monoclinic Li₃Mn₂Br₈ [C2/m]; r²SCAN+U+rVV10; magnetization: 0.31 T; spin polarization P at the Fermi energy: 100 %